Simulation summary

Q: What does BEEF-vdW give for TiTe in Pnma?
A: The calculated Eg is 0.00 eV.

Task: estimate the HSE06 result for OsPdSb₆ in Pn-3.
Answer: calculated Eg 0.00 eV

Q: What does HSE06 give for NiSe in P-3m1?
A: The calculated Eg is 0.00 eV.

Task: estimate the HSE06 result for Ba₃Al₂ZrO₈ in P-3m1.
Answer: calculated Eg 5.20 eV

Task: estimate the PBEsol result for CrRu2Ga2 in I4/mmm.
Answer: calculated Eg 0.00 eV

Q: What does HSE06 give for SrY2PtO5 in P4/mbm?
A: The calculated Eg is 4.26 eV.

Task: estimate the HSE06 result for C₇H₁₀O₆ in P2₁.
Answer: calculated Eg 6.29 eV

Q: What does DD-r2SCANH with spin-orbit coupling give for CsTl₃Sn₄S₆ in P2₁?
A: The calculated Eg is 1.71 eV.